Calculated properties

Q: What does HSE12s give for CoPt2Cu3 [Pmmm]?
A: The unit cell volume is 80.88 Å³ and the number of atoms in the cell is 6.

Q: What does PBE give for Zn2Cd2MgSe5 [No. 12]?
A: The unit cell volume is 430.5 Å³ and the number of atoms in the cell is 20.

Q: What does r²SCAN give for D0a AlCu3?
A: The unit cell volume (8 atoms) is 96.32 Å³.

Q: What does PET-OMat-S (machine-learned potential) give for In3AlN2As2 [No. 6]?
A: The unit cell volume is 157.2 Å³ and the number of formula units Z is 1.

Q: What does r²SCAN give for NpGaGe2 [P4/mmm]?
A: The unit cell volume (Z = 1) is 77.04 Å³.

Q: What does PBEsol give for PtPdHf10 [No. 12]?
A: The unit cell volume is 479.5 Å³ and the number of formula units Z is 2.

Task: estimate the r2SCAN+D4 result for Cd3PCl3 [No. 6].
Answer: unit cell volume (Z = 1) 199.1 Å³ and volume per atom 28.44 Å³

Task: estimate the PBEsol result for Ca2SbCl [No. 156].
Answer: unit cell volume 132.4 Å³ and number of formula units Z 1